DFT results

WSeS on MoTeS was studied in r2SCAN+rVV10 with HSE06 band edges (remark: this method failed a lab check: barrier for holes), where its hole barrier from the lower sheet into the upper equals -0.312 eV.